Simulation summary

tetragonal VCr8 (I4/mmm) by r2SCAN → unit cell volume 232.9 Å³, number of atoms in the cell 18
rhombohedral Hf2Mn3Ni (R-3m) by r2SCAN → unit cell volume (hexagonal axes, Z = 3) 278.5 Å³
orthorhombic perovskite NaMnF3 by PBE → volume of the unit cell 263.4 Å³, number of formula units Z 4
tetragonal MgSc2Se4 (I-4) by r2SCAN → conventional cell volume 415.1 Å³, number of formula units Z 2, volume per atom 29.65 Å³
rhombohedral FeBr3 (R-3) by r2SCAN+U+rVV10 → volume of the unit cell (hexagonal axes) 659.3 Å³, number of formula units Z 6
orthorhombic Mn4O3F5 (Imm2) by PBE+U → cell volume V (24 atoms) 290.4 Å³
TaNbPo4Te2 (Amm2) by r2SCAN+rVV10 → unit-cell volume (16 atoms) 458.6 Å³
hexagonal Co2Ge (P63/mmc) by SCAN → volume of the conventional unit cell 66.07 Å³, number of formula units Z 2
trigonal ordered Ba0.5Sr0.5AgP (P-3m1) by MS2 → volume of the unit cell 146.7 Å³, number of atoms in the cell 6, volume per atom 24.45 Å³
triclinic Cu3Ag3O2 (P1) by HSE06 → cell volume V (8 atoms) 106.5 Å³
cubic LiSrIrH6 (F-43m) by r2SCAN → unit-cell volume 391.1 Å³, number of formula units Z 4
Sr2CdPAs (P21/m) by HSE06 → unit-cell volume 285.9 Å³, number of formula units Z 2
rhombohedral RbBrF6 (R-3) by r2SCAN → unit cell volume (hexagonal axes, Z = 3) 382.8 Å³
monoclinic Sc8IrCu2 (C2/m) by r2SCAN → cell volume V 445.1 Å³, number of atoms in the cell 22
tetragonal MgGa2SiP4 (I-42m) by PBEsol → unit-cell volume 327.3 Å³, number of formula units Z 2
monoclinic Y3Zn2Ga4 (C2/m) by r2SCAN → cell volume (18 atoms) 363.8 Å³
VP2 (C2/m) by r2SCAN → unit cell volume (Z = 4) 163.4 Å³
In3Al2NAs4 (R3m) by r2SCAN → unit cell volume (hexagonal axes, Z = 3) 700.1 Å³
monoclinic ordered W0.5Mo0.5Se2 (C2/m) by PBE+D3(BJ) → unit cell volume (24 atoms) 475.4 Å³
tetragonal Zr4CN (I-4m2) by r2SCAN → unit cell volume (12 atoms) 203.3 Å³, volume per atom 16.94 Å³
Li3FeSb2 (I-42d) by r2SCAN → conventional cell volume 517.2 Å³, number of formula units Z 4
cubic KCa26O27 (Fm-3m) by r2SCAN0 → volume of the unit cell (Z = 4) 2979 Å³, volume per atom 13.79 Å³
hexagonal TbCuSi (P63/mmc) by r2SCAN → unit-cell volume 112.0 Å³, number of formula units Z 2
orthorhombic AlPO4 (Pnma) by r2SCAN → unit cell volume 237.4 Å³, number of atoms in the cell 24